Computed values

* Pd₃Cu₄Au [P4/mmm]: DFT (r2SCAN) E_hull 14 meV/atom, E_coh per atom 4.04 eV/atom, density of states at the Fermi level 0.25 per eV per atom, bare electronic specific heat coefficient γ 4.72 mJ/(mol K²), volumetric mass density 11.83 g/cm3, ΔHf (incl. SOC) -0.127 eV/atom
* FeSi [P2₁/c]: DFT (r2SCAN) E_hull 45 meV/atom, E_coh per atom 4.90 eV/atom, density of states at the Fermi level 0.40 per eV per atom, bare electronic specific heat coefficient γ 1.90 mJ/(mol K²), volumetric mass density 6.36 g/cm3 [observed: FeSi (P213): density = 6.1 g/cm³; FeSi (cubic, P213): Sommerfeld coefficient = 5.1 mJ/(mol K²) (linear term below 0.1 K, from defect-induced carriers)]
* ZnGaGeN₃ [P2₁]: r2SCAN, harmonic, at constant volume CV(298 K) from r2SCAN harmonic phonons 105.6 J/(mol K)
* RhPd₂Sb₆ [P-31m]: DFT (r2SCAN) E_hull 88 meV/atom, E_coh per atom 3.53 eV/atom, density of states at the Fermi level 0.40 per eV per atom, bare electronic specific heat coefficient γ 8.46 mJ/(mol K²), volumetric mass density 8.22 g/cm3, ΔHf (incl. SOC) -0.316 eV/atom